Formula  Symmetry  Method  Result
ZrRhIrIn  F-43m  r2SCAN  net magnetization 0.088 T; Fermi-level spin polarization -25 %
Eu₃V₂O₃S₄  P6₃  r2SCAN  net magnetization 0.35 T; Fermi-level spin polarization 33 %
NaAg₂MnCl₆  P1  r2SCAN+U  net magnetization 0.20 T; Fermi-level spin polarization 79 %
Ag₃PuCl₈  C2/m  r2SCAN+rVV10  net magnetization 0.12 T; Fermi-level spin polarization 100 %
ZrMn₂Ni₉  P4/mmm  r2SCAN  net magnetization 0.93 T; Fermi-level spin polarization -10 %
Sr₂Cu  C2/m  r2SCAN+rVV10  net magnetization 0.015 T; Fermi-level spin polarization 1 %
Mn₁₂O₅F₁₉  P1  r2SCAN+U  net magnetization 1.48 T; Fermi-level spin polarization 100 %
Ba₂Sr₆Au  Fm-3m  r2SCAN  net magnetization 0.006 T
MgZr₅Co₆  Immm  r2SCAN  net magnetization 0.27 T; Fermi-level spin polarization 60 %
C10H20Cl2CuN4O10  P-1  r2SCAN+rVV10  net magnetization 0.027 T
RbMnF₄  P2₁/c  r2SCAN+U  net magnetization 0.51 T
Am₂Ru₂O₇  Fd-3m  r2SCAN  net magnetization 0.85 T; Fermi-level spin polarization 100 %
Tl3Cr2USe6  C2/m  r2SCAN+rVV10  net magnetization 0.35 T; Fermi-level spin polarization 100 %
Y₃AuN  Pm-3m  r2SCAN  net magnetization 0.11 T; Fermi-level spin polarization -46 %
Sr₂CaGa₂  P4/mbm  r2SCAN  net magnetization 0.017 T; Fermi-level spin polarization 19 %